Compound & Symmetry & Theory & Result \\
\hline
CuCdF4 & I4/mcm & r²SCAN and HSE06 & high-frequency dielectric constant ε_∞ 2.51; ε_ion 4.42; refractive index n 1.58; double refraction 0.023; below-bandgap Fresnel reflectance 0.051; electronic polarizability α_e 5.83 Å³ per formula unit \\
(100) Zr3Zn surface & I4/mmm & DFT-r2SCAN & specific surface energy 1.65 J m⁻² \\
Ti2CoGa & F-43m & DFT-PBEsol & formation enthalpy -0.30 eV/atom \\
BaTa18Mo16As4 & P4/mmm & r²SCAN+rVV10 & formation enthalpy -0.31 eV/atom \\
Ag2B2SeS3 & C2 & DFT-r2SCAN & energy above the convex hull 83 meV atom⁻¹; atomization energy per atom 3.97 eV/atom; volumetric mass density 5.10 g/cm^3 \\
BaSr7Mn3Ti5O24 & Cm & r²SCAN+U & stiffness matrix element C11 348 GPa; stiffness matrix element C12 93.8 GPa; stiffness matrix element C13 107 GPa; stiffness matrix element C22 344 GPa; stiffness matrix element C23 109 GPa; stiffness matrix element C33 334 GPa \\
(310) SnSi2N2 surface & Cmc2_1 & DFT-r2SCAN & specific surface energy 1.54 J m⁻² \\
AgCuZnGeTe4 & I-4 & r²SCAN+rVV10 & reflectivity (450 nm) 33 %; reflectivity (550 nm) 30 %; reflectivity (633 nm) 27 %; reflectivity (650 nm) 27 % \\